Mg₁₄AlSb (P6̄m2) by BLYP -> cell volume V (Z = 1) 370.6 Å³
Sr₂Co₂N₃ (Pmmm) by DFT (r2SCAN) -> cell volume V (7 atoms) 104.7 Å³